Simulation summary

We ran r2SCAN+rVV10 on Y5As4Te [C2/m] and found that its interband ε2 at 0.5 eV is 2.3, its interband ε2 at 0.75 eV is 0.71, its interband ε2 at 1 eV is 0.32, its interband ε2 at 1.25 eV is 0.32, its interband ε2 at 1.5 eV is 1.0 and its interband ε2 at 2 eV is 6.0. When La2Pd3CuGe4 [No. 115] is calculated with DFT-r2SCAN, the interband ε2 at 0.5 eV is 52, the interband ε2 at 0.75 eV is 38, the interband ε2 at 1 eV is 24, the interband ε2 at 1.25 eV is 19, the interband ε2 at 1.5 eV is 16 and the interband ε2 at 2 eV is 12. When GaHf3N2 [No. 194] is calculated with DFT-r2SCAN, the interband ε2 at 0.5 eV is 42, the interband ε2 at 0.75 eV is 56, the interband ε2 at 1 eV is 35, the interband ε2 at 1.25 eV is 27, the interband ε2 at 1.5 eV is 34 and the interband ε2 at 2 eV is 26. When La2Rh4Zn3 [No. 64] is calculated with DFT-r2SCAN, the interband ε2 at 3 eV is 16 and the interband ε2 at 5 eV is 7.4. We ran DFT-r2SCAN on YPd2 [No. 63] and found that its interband ε2 at 0.5 eV is 19, its interband ε2 at 0.75 eV is 21, its interband ε2 at 1 eV is 22, its interband ε2 at 1.25 eV is 17, its interband ε2 at 1.5 eV is 16 and its interband ε2 at 2 eV is 14. We ran DFT-r2SCAN on Mg2Ni3Ge [R-3m] and found that its interband ε2 at 3 eV is 9.5 and its interband ε2 at 5 eV is 7.6. When kravtsovite (PdAg2S) is calculated with DFT-r2SCAN, the interband ε2 at 0.5 eV is 14, the interband ε2 at 0.75 eV is 15, the interband ε2 at 1 eV is 14, the interband ε2 at 1.25 eV is 14, the interband ε2 at 1.5 eV is 14 and the interband ε2 at 2 eV is 10. We ran DFT-r2SCAN on BaRhIr2Ga4 [No. 166] and found that its interband ε2 at 0.5 eV is 43, its interband ε2 at 0.75 eV is 34, its interband ε2 at 1 eV is 23, its interband ε2 at 1.25 eV is 23, its interband ε2 at 1.5 eV is 21 and its interband ε2 at 2 eV is 16. When Sc8CSe3S4 [No. 166] is calculated with DFT-r2SCAN, the interband ε2 at 3 eV is 4.7 and the interband ε2 at 5 eV is 9.0. We ran DFT-r2SCAN on Sc2Pd5Al [No. 55] and found that its interband ε2 at 3 eV is 15 and its interband ε2 at 5 eV is 8.9. We ran DFT-r2SCAN on ScVB3 [No. 63] and found that its interband ε2 at 3 eV is 16 and its interband ε2 at 5 eV is 7.9. When CsNaAu [No. 139] is calculated with DFT-r2SCAN, the interband ε2 at 0.5 eV is 28, the interband ε2 at 0.75 eV is 27, the interband ε2 at 1 eV is 13, the interband ε2 at 1.25 eV is 12, the interband ε2 at 1.5 eV is 10 and the interband ε2 at 2 eV is 1.4.